DFT results

Crystal	Symmetry	Theory	Average ε$_∞$	Orientation-averaged linear thermal expansion coefficient α$_L$(300 K) [ppm/K]	Gruneisen gamma at 300 K	Heat capacity C$_p$ at 300 K [J/(mol K)]	Third-law entropy at 298.15 K [J/(mol K)]	Long-wavelength refractive index n$_∞$ averaged over polarisation directions
Cu2AgAl3O6	C2/m	PBEsol	5.768	6.932	1.218	217.4	203.2	2.402